DFT results

Fe6Ge6Zr (#191)
functional: r2SCAN
u_rms of Zr along c at 298 K: 0.067 Å
rms displacement of Zr perpendicular to c at 298 K: 0.064 Å
u_rms of Fe along c at 298 K: 0.063 Å
rms displacement of Fe perpendicular to c at 298 K: 0.065 Å
u_rms of Ge along c at 298 K: 0.061 Å
rms displacement of Ge perpendicular to c at 298 K: 0.077 Å

Li2O4SiSr (#152)
functional: r2SCAN
u_rms of O along c at 298 K: 0.080 Å
rms displacement of O perpendicular to c at 298 K: 0.082 Å

Fe2F5·2H2O (C2/c)
functional: r²SCAN+U
square root of the a-axis mean-square displacement of Fe at 298 K: 0.086 Å
rms displacement of Fe along the b axis at 298 K: 0.099 Å
u_rms of Fe along c at 298 K: 0.083 Å
square root of the a-axis mean-square displacement of O at 298 K: 0.185 Å
rms displacement of O along the b axis at 298 K: 0.115 Å
u_rms of O along c at 298 K: 0.131 Å

NaCoPO4 (P21/c)
functional: r²SCAN+U
square root of the a-axis mean-square displacement of P at 298 K: 0.098 Å
rms displacement of P along the b axis at 298 K: 0.096 Å
u_rms of P along c at 298 K: 0.087 Å
square root of the a-axis mean-square displacement of O at 298 K: 0.136 Å
rms displacement of O along the b axis at 298 K: 0.133 Å
u_rms of O along c at 298 K: 0.118 Å